Simulation summary

With r²SCAN with spin–orbit coupling, we obtain for electrons in InAlP2 (I-42d) a (S²σ/τ)_max at room temperature subject to abs(S) ≥ 100 μV/K of 7.9 ×10¹⁰ W/(m K² s) and a (S²σ/τ)_max at T = 600 K subject to abs(S) ≥ 100 μV/K of 32 ×10¹⁰ W/(m K² s).
Calculations on Ca3Sn2S7 (No. 173) with r²SCAN+rVV10 shifted to the HSE06 gap yield a long-wavelength refractive index of 2.22, an optical permittivity ε_opt of 4.92, a 589 nm refractive index of 2.32, a static electronic birefringence of 0.097, a birefringence at 589 nm of 0.111 and a direct-transition absorption onset at α = 1 × 10⁴ cm⁻¹ of 3.10 eV.
With DFT-r2SCAN, we obtain for V3Mn4Si (No. 166) a K0 of 115 GPa.
Calculations on BaMgPd2 (R-3m) with DFT-r2SCAN yield a CIE 1976 lightness of 71, an a* of 3, a b* value of 1 and a chroma (C*ab) of 3.
Calculations on ZrTe5 (Cmcm) (-0.75% uniaxial strain along [001]) with SCAN+rVV10 yield a ΔE vs. the undeformed cell of 0.415 meV/atom and an axial stress under uniaxial loading (tensile positive) of -0.520 GPa.
Calculations on MgZnBi (No. 164) with r²SCAN+rVV10 yield a net spin moment of 0.0 μB per atom.
Calculations on the (011) surface plane of K2CdSb(SH)S3 (No. 2) (terminated by SH over K) with r²SCAN+rVV10 yield a mean of the two principal surface stresses (tension positive) of 0.2 N/m.
Calculations on ScZrFeNi (No. 99) with DFT-r2SCAN yield an ε″ (interband, 3 eV) of 15 and an ε″ (interband, 5 eV) of 11.
With DFT-r2SCAN, we obtain for Ta5Rh (No. 65) an a of 3.277 Å, a b of 13.62 Å, a lattice parameter c of 4.618 Å, a calculated density of 16.23 g/cc, an average nearest-neighbor distance ⟨dNN⟩ of 2.780 Å and a shortest center-to-vertex distance in the Ta coordination polyhedron of 2.759 Å.
Calculations on crystalline Hf3Au/ZrO2 with DFT-r2SCAN (remark: a learned potential made the glass) yield a work function Φ of the detached electrode of 3.696 eV and an unrelaxed work of adhesion of 4.110 J m⁻².
With DFT-r2SCAN, we obtain for the (10-11) surface plane of Mn3Fe3BP2 (No. 189) a work function φ of 3.8 eV.
Calculations on NiRh5Zn4 (No. 123) with DFT-r2SCAN yield an unscreened free-carrier plasma energy ħω_p of 5.95 eV, a smallest principal Drude plasma energy ħω_p of 4.87 eV, a lowest plasmon excitation energy of 19.31 eV, a negative of the ratio of the real to the imaginary part of the permittivity at 633 nm of 0.22, a percentage of solar radiation absorbed by an opaque slab of 34 % and a VLT (10 nm film) of 25 %.